| formula | symmetry | method | result |
|---|---|---|---|
| Hf6Nb6Sn3Si | R-3 | DFT (PBEsol) | unit-cell volume (hexagonal axes, 48 atoms) 915.7 Å³ |
| N2S3O | Cc | rVV10 | unit-cell volume (24 atoms) 439.4 Å³ |
| Na3BaNiBi5 | P4/nmm | r²SCAN+rVV10 | unit-cell volume 571.2 Å³; number of formula units Z 2 |
| YbNi2Zn3 | P6/mmm | r2SCAN meta-GGA | unit-cell volume (6 atoms) 90.18 Å³ |
| Sr2CdPbS4 | P2/m | mBEEF | unit-cell volume 208.0 Å³; number of atoms in the cell 8 |
| AgF3 | P6322 | HISS | unit-cell volume (Z = 2) 111.0 Å³; volume per atom 13.88 Å³ |
| Hf4Ru3Ir | I4/mmm | DFT (PBEsol) | unit-cell volume 266.4 Å³; number of formula units Z 2; volume per atom 16.65 Å³ |
| V3W4 | R-3 | DFT (PBEsol) | unit-cell volume (hexagonal axes, Z = 6) 605.7 Å³ |
| SrAl2 | Imma | r2SCAN meta-GGA | unit-cell volume (Z = 4) 301.1 Å³; volume per atom 25.09 Å³ |
| SrTa2O6 | P-31m | HSE06 hybrid DFT | unit-cell volume (9 atoms) 130.6 Å³ |
| cubic Cs2AgBiBr6 | - | DFT-LDA | unit-cell volume (Z = 4) 1344 Å³ |
| BP | P-6m2 | r²SCAN+rVV10 | unit-cell volume 65.26 Å³; number of atoms in the cell 4 |
| Ga2AlB2N5 | R3m | PET-MAD-S 1.6 (machine-learned potential) | unit-cell volume (hexagonal axes) 538.4 Å³; number of formula units Z 6 |
| VNbO4 | Cmmm | DFT (PBEsol) | unit-cell volume 129.3 Å³; number of atoms in the cell 12 |
| In4P3Sb | R3m | GFN1-xTB (tight binding) | unit-cell volume (hexagonal axes) 677.8 Å³; number of atoms in the cell 24; volume per atom 28.24 Å³ |
| Ca3CePt4 | I4/mmm | r2SCAN meta-GGA | unit-cell volume (16 atoms) 343.4 Å³ |
| Nb3Ni | Pm-3n | SOGGA | unit-cell volume 126.3 Å³; number of formula units Z 2 |
| TiP4 | C2/c | r2SCAN meta-GGA | unit-cell volume (20 atoms) 343.8 Å³ |
| Sr2CdAs2 | Cmc21 | r2SCAN meta-GGA | unit-cell volume 579.4 Å³; number of formula units Z 4; volume per atom 28.97 Å³ |
| Cu4ZrS4 | I-42m | DFT-LDA | unit-cell volume 313.0 Å³; number of formula units Z 2 |
| ZrV2Ni4As4 | Pm | r2SCAN meta-GGA | unit-cell volume (11 atoms) 161.8 Å³ |
| Cd2Si2As3P | C2 | r2SCAN meta-GGA | unit-cell volume (16 atoms) 371.7 Å³ |
| Sr2UN3Br | P63/mmc | r2SCAN meta-GGA | unit-cell volume (Z = 2) 293.3 Å³ |
| Pd3PtS8 | C2/m | DFT (PBEsol) | unit-cell volume 412.3 Å³; number of formula units Z 2 |
| Rb2TaNbO6 | Imm2 | MACE-MPA-0 (machine-learned potential) | unit-cell volume 282.6 Å³; number of atoms in the cell 20 |
| Sc3In2Te6 | C2/m | r²SCAN+rVV10 | unit-cell volume (22 atoms) 677.6 Å³ |
| HfZr2S2TeSe3 | Cm | r²SCAN+D3(BJ) | unit-cell volume 461.5 Å³; number of atoms in the cell 18 |
| SrOsF6 | R-3 | SevenNet-l3i5 (machine-learned potential) | unit-cell volume (hexagonal axes) 322.5 Å³; number of formula units Z 3 |
| Zr2NS2 | P-3m1 | r2SCAN meta-GGA | unit-cell volume (5 atoms) 92.25 Å³ |
| LuIr3B2 | P6/mmm | OFR2 | unit-cell volume (Z = 1) 78.92 Å³ |
| Al3BP4 | R3m | DFT (PBEsol) | unit-cell volume (hexagonal axes) 437.9 Å³; number of atoms in the cell 24; volume per atom 18.25 Å³ |
| TiSn2O4 | P42/mbc | r2SCAN meta-GGA | unit-cell volume 431.5 Å³; number of formula units Z 4 |